Computed values

crystal & symmetry & system & theory & remark & result & experiment \\
\hline
alpha-quartz SiO2 & P3221, #154 & Al(Si)–Na(i) pair & HSE06 & the host may rearrange around Al_Si–Na_i(-2); some electrons of Al_Si–Na_i(-2) may be the host's own; shallow levels aren't counted & lowest stable net charge -2 e & - \\
potassium palladium platinum arsenide (K4PdPtAs2) & C2/m, #12 & - & r2SCAN+rVV10 & - & computed band gap with SOC 0.00 eV & - \\
titanium ruthenium silicide (Ti3Ru4Si) & Im-3m, #229 & - & r2SCAN & - & cell volume per atom 13.8 Å3/atom & - \\
magnesium indium gallium fluoride (MgInGaF6) & P312, #149 & - & r2SCAN & signs depend on the cell's orientation & Pockels coefficient r22 -1.43 pm/V; Pockels coefficient r41 0.98 pm/V & - \\
hexagonal close-packed Zn & - & - & optB88-vdW & - & longitudinal acoustic velocity (vL) 3.88 km s⁻¹; shear-wave speed 2.21 km s⁻¹; Debye temperature (ΘD) 274 K & longitudinal speed of sound 4.17 km/s (plate (bulk) velocity), transverse speed of sound 2.41 km/s (293 K, isotropic solid), Debye temperature 310 K (calorimetric, low-temperature limit) \\
pyrochlore Nb2Cd2O7 & - & - & HSE06 & - & computed direct band gap 4.01 eV; computed band gap with SOC 3.54 eV & - \\
Pb9Cl2O8F16 & R-3, #148 & - & r2SCAN+rVV10 shifted to the HSE06 gap & - & long-wavelength refractive index 1.77; high-frequency relative permittivity 3.15; 589 nm refractive index 1.80; Δn(λ → ∞) 0.006; birefringence (λ = 589 nm) 0.007; reciprocal dispersive power 41 & - \\
ilmenite-type MgGeO3 & R-3 & -1.5% uniaxial strain along [1-100], other dimensions held & PBEsol & doubtful & directional harmonic mean hole mass ⟨1/mh*⟩⁻¹ 1.616 m_0 & - \\
hafnium vanadium oxide (HfV3O9) & Cc, #9 & - & r2SCANh & - & computed direct band gap 1.56 eV; mass density 3.63 g cm⁻³; energy above the convex hull of competing phases 50 meV/atom & - \\
titanium vanadium silicide (Ti7VSi8) & Pmmm, #47 & Ta(Ti) center (site 5 of 5), substitution level 1/14 & SCAN+rVV10 & - & N(E) within ~0.4 eV of EF 0.585 states/eV per atom & - \\
Li5PaO5 & C2/m & - & HSE06 & - & computed direct band gap 5.13 eV; computed band gap with SOC 4.70 eV; computed minimum direct band gap with spin-orbit coupling 4.72 eV & - \\
zinc tin antimonide (ZnSn3Sb4) & R3m, #160 & - & r2SCAN+rVV10 & - & mean net atomic charge of Zn from Bader analysis 0.30 e; mean net atomic charge of Sn from Bader analysis 0.34 e; mean net atomic charge of Sb from Bader analysis -0.33 e & - \\
intermetallic HfAuGa & F-43m, #216 & - & WC & - & lowest Γ-point phonon frequency excluding acoustic modes (imaginary reported as negative) 156.4 cm^-1 & - \\
intermetallic ScZr6In & P4/mmm, #123 & (101) surface, half a plane of ZrIn termination above 2 Zr & r2SCAN & - & WF 3.63 eV & - \\
Hg2Cd2SeTe3 & P-4m2, #115 & Ga(Hg) center, substitution level 1/8 & HSE06 & - & computed largest gap near EF 0.418 eV; computed energy gap between occupied and unoccupied states 0.000 eV & - \\
AlAgTeSe & Cc, #9 & valence-band holes & HSE06 + spin-orbit coupling & - & thermoelectric power at room temperature and a carrier density of 1e+18 cm⁻³ 423 uV/K; thermoelectric power at room temperature and a carrier density of 1e+19 cm⁻³ 238 uV/K; thermoelectric power at room temperature and a carrier density of 1e+20 cm⁻³ 118 uV/K; thermoelectric power at room temperature and a carrier density of 1e+21 cm⁻³ 74 uV/K & - \\